Computed values

- ordered CaTiGe0.25Si0.75O5 (P1): r²SCAN shifted to the HSE06 gap onset of direct absorption at 1 per μm 4.74 eV, calculated onset above band gap 0.14 eV, onset of direct absorption at 10 per μm 4.96 eV, direct absorption at 589 nm 0.00 per μm, efficiency of an ideal solar cell 0.5 μm thick by direct absorption 0.0 %
- F8Hg2Pu (C2): r²SCAN shifted to the HSE06 gap onset of direct absorption at 1 per μm 3.72 eV, calculated onset above band gap 0.03 eV, onset of direct absorption at 10 per μm 5.29 eV, direct absorption at 589 nm 0.00 per μm, efficiency of an ideal solar cell 0.5 μm thick by direct absorption 0.5 %
- matlockite-type BrEuF: r²SCAN shifted to the HSE06 gap onset of direct absorption at 1 per μm 3.43 eV, calculated onset above band gap 0.15 eV, onset of direct absorption at 10 per μm 4.37 eV, direct absorption at 589 nm 0.00 per μm, efficiency of an ideal solar cell 0.5 μm thick by direct absorption 1.5 %
- C14H24Ag2F4O4S4 (P-1): r²SCAN+rVV10 shifted to the HSE06 gap onset of direct absorption at 1 per μm 4.94 eV, calculated onset above band gap 0.10 eV, onset of direct absorption at 10 per μm 6.02 eV, direct absorption at 589 nm 0.00 per μm, efficiency of an ideal solar cell 0.5 μm thick by direct absorption 0.0 %